First-principles data

1. AgCuO₂ (silver copper oxide) (space group Pmmm, #47): vdW-DF-C09 formation energy -0.47 eV atom⁻¹
2. ordered Sc₀.₁₂₅Ga₀.₈₇₅N (space group Cm, #8): r²SCAN formation energy -0.77 eV atom⁻¹
3. Mn₂O(PO₄) (space group C2/c, #15): r2SCAN+U formation energy -2.32 eV atom⁻¹
4. Cu₃AsS₄ (space group P-43m, #215): r2SCAN-L formation energy -0.26 eV atom⁻¹; vs lab value: Cu3AsS4 (phase not stated): formation enthalpy = -172.2 kJ/mol (298 K, EMF)
5. Ca4AsNTe (space group Cmcm): r2SCAN+rVV10 formation energy -1.49 eV atom⁻¹
6. Pd2Se (space group I4/mmm): r²SCAN formation energy -0.02 eV atom⁻¹
7. MgCdZnS3 (space group R3m): AM05 formation energy -0.87 eV atom⁻¹
8. intermetallic LiAu₂ (space group Cmcm, #63): r²SCAN formation energy -0.42 eV atom⁻¹